DFT results

With r2SCAN+rVV10, we obtain for ZnTi2GeS6 in Cm a magnetic moment of 0.00 μB per formula unit. Calculations on Rb3Hg2NiCl9 in P-3m1 with r2SCAN+U+rVV10 yield a magnetic moment of 0.00 μB per formula unit. Calculations on MoCrC2 in P-6m2 with DFT (r2SCAN) yield a magnetic moment of 0.00 μB per formula unit. With r2SCAN+U, we obtain for Li4Ag3Fe2Cr3O16 in Cm (remark: the magnetic order is undecided) a magnetic moment of 1.00 μB per formula unit. Calculations on LiCeB in P-62m with DFT (r2SCAN) yield a magnetic moment of 0.00 μB per formula unit. With DFT (r2SCAN), we obtain for Mg2NiTa2O8 in C2/m (remark: the magnetic order is undecided) a magnetic moment of 2.00 μB per formula unit. With DFT (r2SCAN), we obtain for hexagonal sodium phosphide a magnetic moment of 0.00 μB per formula unit. With DFT-PBEsol, we obtain for FeCoPt in I4mm a magnetic moment of 4.67 μB per formula unit.